r2SCAN+rVV10 predicts that La3SnO (space group C2/m, no. 12) has an E_above_hull of 67 meV/atom, a crystal binding energy relative to isolated atoms of 5.46 eV atom⁻¹, a Fermi-level density of states of 0.59 per eV per atom, an unrenormalised electronic heat capacity coefficient of 6.90 mJ/(mol K²), a density ρ of 6.62 g/cm³ and a formation enthalpy with spin-orbit coupling of -1.658 eV atom⁻¹.
r2SCAN meta-GGA gives SrYZn2 (space group P4/mmm, no. 123) an E_above_hull of 64 meV/atom, a crystal binding energy relative to isolated atoms of 2.49 eV atom⁻¹, a Fermi-level density of states of 0.73 per eV per atom, an unrenormalised electronic heat capacity coefficient of 6.88 mJ/(mol K²) and a density ρ of 4.98 g/cm³.